DFT results

GGA-PBEsol gives Cd3 Mg2 Te5 (R3m, No. 160) a volume of the conventional unit cell (hexagonal axes, 30 atoms) of 1015 Å³. HSE gives P1 S5 W1 (C2/c, No. 15) a volume of the conventional unit cell (28 atoms) of 602.9 Å³. r²SCAN gives Ge1 Ni2 Si1 (Pmc2₁, No. 26) a volume of the conventional unit cell of 100.7 Å³, a number of formula units Z of 2 and a volume per atom of 12.59 Å³. SevenNet-0 (machine-learned potential) gives Ag4 Np1 O5 (I4/m, No. 87) a volume of the conventional unit cell (20 atoms) of 307.5 Å³ and a volume per atom of 15.37 Å³. r2SCAN+D3(BJ) predicts that B4 Mo1 Nb1 W2 (Amm2, No. 38) has a volume of the conventional unit cell (16 atoms) of 167.2 Å³ and a volume per atom of 10.45 Å³. r2SCAN+rVV10 predicts that Bi2 Se6 Sr3 (R3̄m, No. 166) has a volume of the conventional unit cell (hexagonal axes, Z = 3) of 982.4 Å³. GGA-PBEsol predicts that Cd4 Se3 Te1 (R3̄m, No. 166) has a volume of the conventional unit cell (hexagonal axes) of 564.2 Å³ and a number of formula units Z of 3. r²SCAN gives Hg4OF6 (Fd-3m) a volume of the conventional unit cell (88 atoms) of 1360 Å³. GGA-PBEsol predicts that Hg1 Mg1 Te2 (P4̄m2, No. 115) has a volume of the conventional unit cell of 135.9 Å³, a number of formula units Z of 1 and a volume per atom of 33.97 Å³. AM05 gives Ba2 Hg1 S5 (Pnma, No. 62) a volume of the conventional unit cell (32 atoms) of 877.8 Å³. r²SCAN gives La3Cu (Pnma) a volume of the conventional unit cell of 503.6 Å³ and a number of atoms in the cell of 16. GGA-PBE predicts that Mo1 Sn2 (P6₂22, No. 180) has a volume of the conventional unit cell of 181.6 Å³, a number of atoms in the cell of 9 and a volume per atom of 20.18 Å³. PET-OMat-S (machine-learned potential) predicts that NbWMo (Fmm2) has a volume of the conventional unit cell of 199.9 Å³ and a number of formula units Z of 4. vdW-DF-C09 predicts that Br1 Cl3 Cs1 I2 Rb1 Sn1 (C2, No. 5) has a volume of the conventional unit cell (18 atoms) of 607.7 Å³. r²SCAN gives Ba2 I1 Li1 O6 (Fm3̄m, No. 225) a volume of the conventional unit cell of 551.2 Å³ and a number of atoms in the cell of 40. r2SCAN+D3(BJ) predicts that Pt2 S3 Se3 Ta1 (Cm, No. 8) has a volume of the conventional unit cell of 370.6 Å³ and a number of formula units Z of 2. r²SCAN predicts that YPtAs (P63/mmc) has a volume of the conventional unit cell of 242.3 Å³, a number of formula units Z of 4 and a volume per atom of 20.19 Å³. BEEF-vdW predicts that Cl3 P1 Zn3 (Pm, No. 6) has a volume of the conventional unit cell (Z = 1) of 178.1 Å³. MACE-MPA-0+D3(BJ) (machine-learned potential) predicts that Ba3 O9 W2 (R3̄m, No. 166) has a volume of the conventional unit cell (hexagonal axes, Z = 3) of 612.3 Å³. r2SCAN+SOC gives C1 Ge2 Si3 Sn2 (Amm2, No. 38) a volume of the conventional unit cell (Z = 2) of 343.7 Å³. r²SCAN predicts that Gd1 Ge1 Ir1 (Pnma, No. 62) has a volume of the conventional unit cell of 228.5 Å³ and a number of formula units Z of 4. PET-OMat-S (machine-learned potential) predicts that β′-TaRu has a volume of the conventional unit cell of 31.99 Å³ and a number of formula units Z of 1. PET-MAD-S 1.6 (machine-learned potential) gives GeSc2S2Te2 (Imm2) a volume of the conventional unit cell (14 atoms) of 353.4 Å³. r²SCAN predicts that Co1 Ni1 Zn2 (P4/mmm, No. 123) has a volume of the conventional unit cell of 47.52 Å³ and a number of atoms in the cell of 4. PET-OMAD-S (machine-learned potential) gives BeSiBiSb (Cc) a volume of the conventional unit cell of 405.7 Å³ and a number of atoms in the cell of 16. r²SCAN predicts that L12 Cu₃Au has a volume of the conventional unit cell (4 atoms) of 52.08 Å³. GGA-PBEsol gives Bi1 S1 Sc4 Te2 (Pmmm, No. 47) a volume of the conventional unit cell of 184.4 Å³, a number of atoms in the cell of 8 and a volume per atom of 23.05 Å³. GGA-PBE gives cubic barium stannate a volume of the conventional unit cell of 72.75 Å³, a number of formula units Z of 1 and a volume per atom of 14.55 Å³. r2SCAN+rVV10 predicts that Ac1 Br1 Se1 (P2₁/c, No. 14) has a volume of the conventional unit cell (12 atoms) of 426.2 Å³. r2SCAN+rVV10 predicts that Hg1 K1 (Pm3̄m, No. 221) has a volume of the conventional unit cell of 69.36 Å³, a number of atoms in the cell of 2 and a volume per atom of 34.68 Å³. GGA-PBE predicts that Al1 In3 P4 (Cm, No. 8) has a volume of the conventional unit cell (16 atoms) of 397.6 Å³. GGA-PBEsol predicts that Lu1 N6 Sc5 (P3̄m1, No. 164) has a volume of the conventional unit cell of 137.3 Å³ and a number of atoms in the cell of 12.